{"formula": "3R-CuO2Rh", "xc": "r²SCAN", "magnetic moment per formula unit [μB]": 0.00}
{"formula": "Ti4Fe3Zn5", "sg": "P-6m2", "xc": "r²SCAN", "total magnetic moment [μB per formula unit]": 2.01}
{"formula": "orthorhombic samarium chromite", "xc": "BEEF-vdW", "remark": "in its own antiferromagnetic order; 4f moments left out", "magnetic moment [μB/formula unit]": 0.00}
{"formula": "NbMoRuCo", "sg": "F-43m", "xc": "LDA", "net moment per formula unit [μB]": 0.24}
{"formula": "1T-manganese ditelluride", "sg": "P-3m1", "xc": "LDA+SOC", "total spin moment [μB/formula unit]": 2.67}
{"formula": "CaO6TeTi", "sg": "P312", "xc": "r²SCAN", "total spin moment [μB per formula unit]": 0.00}
{"formula": "EuMg2Sb2", "sg": "P-3m1", "xc": "WC", "remark": "other calculations of this phase find no net moment", "net moment per formula unit [μB]": 7.00}
{"formula": "Ga8GeMg7S8Se12", "sg": "P3m1", "xc": "HSE06+D3", "magnetic moment per formula unit [μB]": 0.00}
{"formula": "BaSrCaFeO6", "sg": "F-43m", "xc": "optB88-vdW+SOC", "total spin moment [μB/formula unit]": 4.00}
{"formula": "Mn3Na4S8Ta", "sg": "R-3m", "xc": "r²SCAN", "magnetic moment [μB/formula unit]": 4.65}
{"formula": "GeN", "sg": "P21/m", "xc": "r²SCAN", "total magnetic moment [μB per formula unit]": 0.00}
{"formula": "rock-salt TlCl", "sg": "Fm-3m", "xc": "r²SCAN+rVV10", "total spin moment [μB per formula unit]": 0.00}